Calculated properties

Compound  Symmetry  System  Method  Remark  Result  expt.
α-ZnP2O6  No. 15  sulfur dopant on an oxygen site (S_O), 8f lattice site located at 0.12, 0.07, 0.66  r²SCAN with HSE06 band edges  further charges may be stable  number of unpaired electrons (q = +3) 1; number of unpaired electrons (q = +2) 0.00; number of unpaired electrons (q = +1) 1; number of unpaired electrons (q = 0) 0.00  -
amorphous Sn63In24Ga13 oxide  -  -  r²SCAN+rVV10  a learned potential made the glass; this method failed its lab check; its conductivities tend to be low  AF thermal conductivity at 300 K 0.794 W/m-K; thermal diffusivity at 300 K 0.325 mm²/s  -
Cd(C2H6OS)2(SCN)2  P-1  -  r²SCAN+rVV10  without LO-TO splitting  maximum zone-center phonon frequency (no LO-TO splitting) 3154 1/cm  -
HoAu2  No. 139  -  r²SCAN+D4  -  unit cell dimension a 3.686 angstrom; c-axis lattice parameter 8.933 angstrom  a = 3.675 Å (C11 type)
wurtzite MgSe  -  under biaxial strain of +3.6% in the (11-20) plane  PBEsol  -  cell volume per atom 27.1 Å3/atom  -
η-TiNi3  P63/mmc  -  B3LYP  -  rigidity modulus μ of the isotropic aggregate 91.2 GPa; tensile modulus (isotropic) 236 GPa; isotropic Poisson ratio ν 0.296; single-crystal elastic constant C11 325 GPa; single-crystal elastic constant C12 125 GPa; single-crystal elastic constant C13 127 GPa  -
C8H36N4O16P4  No. 2  -  r²SCAN+rVV10 shifted to the HSE06 gap  -  direct absorption onset at α = 1 μm⁻¹ 7.68 eV; calculated absorption edge offset above Eg 0.40 eV; direct absorption onset at α = 10 μm⁻¹ 8.42 eV; α_direct at λ = 589 nm 0.00 per μm; ideal PCE at 0.5 μm absorber thickness (direct transitions only) 0.0 %  -
P-3m1 PdTe2(0001) on R-3c LaAlO3(0001)  -  -  r²SCAN+rVV10 with HSE06 band edges  this method failed a lab check: a barrier's change between two metals on one substrate  Schottky barrier height for electrons 2.55 eV; Schottky barrier height for holes 2.69 eV  -
Sr3W2O9  No. 15  -  r2SCAN  -  ΔE_hull 20 meV/atom; energy of cohesion 6.27 eV/atom; ρ 7.10 g/cm^3; formation energy with SOC -2.908 eV/atom  -
CaSe2O5  Pbca  La on Ca's site, in the growth that favours it most  r²SCAN with HSE06 band edges  further charges may be stable  energy of formation for net charge +1 with the electron chemical potential at the VBM -1.62 eV; energy of formation for net charge 0 with the electron chemical potential at the VBM 1.11 eV; energy of formation for net charge -1 with the electron chemical potential at the VBM 4.80 eV  -
TiPtGa  P63/mmc  -  r2SCAN  -  mean onsite force constant of the titanium atoms 110 N/m; mean onsite force constant of the platinum atoms 153 N/m; mean onsite force constant of the gallium atoms 148 N/m  -
NdRh3B  Pm-3m  -  r2SCAN  -  formation enthalpy -0.75 eV/atom  -